Computed values

In₂Sc₃YN₆ (P3m1)
functional: r²SCAN
cell volume V (12 atoms): 148.7 Å³